Calculated properties

Zr3TeCl7 (space group P3m1) | HSE06 | calculated VBM–CBM gap: 1.17 eV
Y3PO3 (space group C2/m) | HSE06 | calculated VBM–CBM gap: 2.10 eV